1. Ni2SSe2 (R-3m), at 6 GPa: PBEsol+DMFT linear specific heat coefficient γ 8.155 mJ/(mol K²)
2. Cr5Rh (P4/mmm): PBEsol+DMFT linear specific heat coefficient γ 25.380 mJ/(mol K²)
3. Hf$_{3}$SbS$_{8}$ (R-3m): r2SCAN+rVV10 hull distance 49 meV atom⁻¹, crystal binding energy relative to isolated atoms 5.33 eV atom⁻¹, D(E$_{F}$) 0.14 per eV per atom, γ$_{bare}$ 4.1 mJ/(mol K²), volumetric mass density 5.44 g/cc, formation energy per atom including spin-orbit coupling -1.374 eV atom⁻¹
4. Cu$_{2}$Ag$_{3}$Au$_{2}$ intermetallic (Cmmm): r²SCAN hull distance 39 meV atom⁻¹, crystal binding energy relative to isolated atoms 3.34 eV atom⁻¹, D(E$_{F}$) 0.27 per eV per atom, γ$_{bare}$ 4.41 mJ/(mol K²), volumetric mass density 12.71 g/cc, formation energy per atom including spin-orbit coupling -0.021 eV atom⁻¹
5. Zn2Ge3O8 (P4332): a learned potential, harmonic, on a structure that the potential relaxed and DFT didn't ω$_{upper}$/ω$_{lower}$ of the lowest phonon gap (MLIP, 1 if none) 1.03, zero-point vibrational energy (ZPVE) from a machine-learning interatomic potential 78.8 meV atom⁻¹, vibrational entropy at 298 K by a learned potential 205 J/(mol K)
6. La5YIn6 (Immm): r²SCAN hull distance 22 meV atom⁻¹, crystal binding energy relative to isolated atoms 3.82 eV atom⁻¹, D(E$_{F}$) 0.44 per eV per atom, γ$_{bare}$ 12.5 mJ/(mol K²), volumetric mass density 6.76 g/cc
7. MoSi2-type Ti$_{2}$Zn: PBEsol+DMFT linear specific heat coefficient γ 8.697 mJ/(mol K²)
8. LiPa$_{4}$O$_{10}$ (lithium protactinium oxide) (I4/m): r²SCAN hull distance 0.0 meV atom⁻¹, crystal binding energy relative to isolated atoms 7.44 eV atom⁻¹, D(E$_{F}$) 0.41 per eV per atom, γ$_{bare}$ 14.4 mJ/(mol K²), volumetric mass density 9.39 g/cc, formation energy per atom including spin-orbit coupling -3.766 eV atom⁻¹